Computed values

1. TiGe7O16 in Cmmm, temperature: 300: HSE06 largest eigenvalue of the κl tensor at room temperature (HSE06 + BTE) 43.75 W/m·K, orientation-averaged phonon thermal conductivity at room temperature excluding phonon-isotope scattering (BTE with the HSE06 hybrid functional) 29.68 W/m·K, τ_4ph⁻¹/τ_tot⁻¹ for heat-carrying phonons at room temperature (HSE06, Boltzmann equation) 3.5 %, phonon mean-free-path at a normalised accumulated thermal conductivity of 0.5 at room temperature (Peierls–Boltzmann equation, HSE06) 54.4 nm, κL along a at room temperature (HSE06, BTE) 21.97 W/m·K, phononic thermal conductivity κph parallel to the crystallographic b axis at room temperature from the BTE at the HSE06 level 20.31 W/m·K
2. Ba3Sc2O6 in I4/mmm: HSE06 largest eigenvalue of the κl tensor at room temperature (HSE06 + BTE) 4.56 W/m·K
3. CrZrO4 in C2/c, temperature: 300: HSE06 (remark: without scattering by spins) largest eigenvalue of the κl tensor at room temperature (HSE06 + BTE) 8.26 W/m·K, orientation-averaged phonon thermal conductivity at room temperature excluding phonon-isotope scattering (BTE with the HSE06 hybrid functional) 6.75 W/m·K, κL along a at room temperature (HSE06, BTE) 7.44 W/m·K, phononic thermal conductivity κph parallel to the crystallographic b axis at room temperature from the BTE at the HSE06 level 5.15 W/m·K, lattice part of the thermal conductivity parallel to c at room temperature (Boltzmann transport theory, HSE06 hybrid DFT) 7.33 W/m·K
4. indium niobate (InNbO4) in P2/c: HSE06 largest eigenvalue of the κl tensor at room temperature (HSE06 + BTE) 11.74 W/m·K